trigonal Ca₂MnNiO₆ (No. 149), evaluated at temperature T = 600 K
functional: r2SCAN+U
frequency ω at which the normalized cumulative κ_L reaches 50%: 116 cm⁻¹
frequency ω at which the normalized cumulative κ_L reaches 90%: 280 cm⁻¹

film of cubic YPt₃(100) on cubic CoAl₂O₄(100)
functional: r2SCAN+rVV10
shortest distance across the interface: 2.10 Å
interface dipole: -1.99 eV

BaCd2AgSi (I4mm)
functional: DFT-PBEsol
wavenumber of the lowest-lying optical phonon at the Brillouin zone centre (negative if imaginary): 76.95 cm⁻¹
phonon-limited in-plane resistivity ρ_ab at 300 K: 20.05 μΩ cm
phonon-induced electrical resistivity in the c direction at 300 K: 13.80 μΩ cm
λ_ep: 0.306
electronic MFP λ_e (T = 300 K): 10.41 nm

monoclinic Al₃Ga₃La₂ (No. 6)
functional: DFT-r2SCAN
R(450 nm): 60 %
R(550 nm): 62 %
R(633 nm): 66 %
R(650 nm): 66 %

rhombohedral H₁₆Ru₃Sr₅ (No. 160), gap: HSE06, wavelength: 589, thickness: 500
functional: DFT-r2SCAN
calculated E_P at the smallest direct gap: 0.00 eV

monoclinic H₂O₇Ti₃ (No. 12)
functional: r2SCANh
ΔH_f: -2.71 eV/atom

film of orthorhombic Zr₃AlN(010) on orthorhombic TiGe₂(010)
functional: r2SCAN+rVV10
ideal work of separation: 3.54 J m-2
shortest distance across the interface: 2.59 Å
contact potential difference (CPD): -0.56 eV

orthorhombic BePRb (No. 62)
functional: r2SCAN+rVV10
calculated E_gap: 2.33 eV

Ca3Ag3Sb2P (P-62m)
functional: DFT-r2SCAN
cell volume per atom: 23.4 A^3/atom

trigonal In₂Pd₃Zr (No. 164)
functional: DFT-r2SCAN
ρλ along the worst axis: 18.7 ×10⁻¹⁶ Ω m²

BaSrBi2O6 (Cm)
functional: DFT-r2SCAN
E_onset (α = 10 μm⁻¹): 1.299 eV
optical reflectance for 589 nm light: 10.06 %
n at 589 nm: 1.587
extinction coefficient at 589 nm: 0.604
n at 193 nm: 2.147
extinction coefficient at 193 nm: 1.147

BaNiPu2N4 (Cmcm)
functional: DFT-r2SCAN
magnetic moment: 0.75 μB per atom

cubic PbHfO3 (Pm-3m)
functional: r2SCAN shifted to the HSE06 gap
n_∞: 2.38
ε_∞: 5.66
n at 589 nm: 2.48
Abbe number V_d: 19
photon energy hν at the 1 per micron onset of direct absorption: 3.52 eV
calculated absorption onset relative to the band gap: 0.01 eV

tetragonal CdMgS₄Zn₂ (No. 121)
functional: DFT-PBEsol
wavenumber of the lowest-lying optical phonon at the Brillouin zone centre (negative if imaginary): 73.52 cm⁻¹
⟨ε_∞⟩: 5.588
orientation-averaged phonon thermal conductivity at 300 K: 11.43 W/(m K)
basal-plane (⊥ c) lattice thermal conductivity at T = 300 K: 11.66 W/(m K)
lattice thermal conductivity in the c direction at 300 K: 10.97 W/(m K)
κ_l,avg (300 K, no isotope scattering): 11.95 W/(m K)

trigonal PtS₃Se₃Sn₂ (No. 156)
functional: HISS
calculated largest E_g near the Fermi energy: 1.122 eV
calculated E_gap (HOMO-LUMO): 1.122 eV

triclinic GaPS₃Se (No. 1), evaluated at temperature T = 600 K
functional: DFT-r2SCAN
third- to second-order force ratio F_3/F_2 in percent at classical thermal displacements: 23
percentage share of four-phonon interactions in the scattering of heat-conducting phonons: 22
percentage of lattice thermal conductivity from wave-like tunnelling: 3

orthorhombic Al₂ScZn (No. 63)
functional: DFT-r2SCAN
ρλ along the worst axis: 18.0 ×10⁻¹⁶ Ω m²

hexagonal Mn₆ScSn₆ (No. 191)
functional: DFT-r2SCAN
size of the spin moment per manganese atom with spin-orbit interaction included: 3.50 μ_B

Cu(111) on top of MgO(001) (rock salt structure)
functional: r2SCAN+rVV10
remark: this method failed a lab check: a work of adhesion's change between two substrates
ideal work of separation: 0.83 J m-2
interfacial work of adhesion (bounded above by 2γ of the metal): 0.83 J m-2
wetting angle: 124 °
experiment: Cu on MgO: work of adhesion 0.63 J/m² (liquid metal containing dissolved oxygen)

Sr2HfNbSe6 (P4/mmm)
functional: DFT-r2SCAN
electronic density of states near the Fermi level (within about 0.2 eV): 0.271 states/eV per atom

BiHfTe, isolated sheet
functional: SG4
electronic density of states near the Fermi level (within about 0.2 eV): 0.481 states/eV per atom

trigonal Cd₂Cl₉K₃Mg (No. 164)
functional: r2SCAN+rVV10
minimum Mg–Cl interatomic distance: 2.47 Å
minimum Cd–Cl interatomic distance: 2.58 Å
minimum K–Cl interatomic distance: 3.58 Å

rhombohedral F₆SrV (No. 166), (10-11)-layered antiferromagnetic order
functional: optB88-vdW
magnetic moment: 0.00 μB per atom

cubic CLa₃Tl (No. 221)
functional: DFT-r2SCAN
EFG tensor eigenvalue V_zz for La: -32.8 ×10²¹ V/m²
La-site field-gradient asymmetry parameter: 0.00
magnitude of C_Q(La): 163 MHz
maximum lanthanum nuclear quadrupole resonance (NQR) frequency: 35.0 MHz
EFG tensor eigenvalue V_zz for Tl: 0.00 ×10²¹ V/m²
EFG tensor eigenvalue V_zz for C: 0.00 ×10²¹ V/m²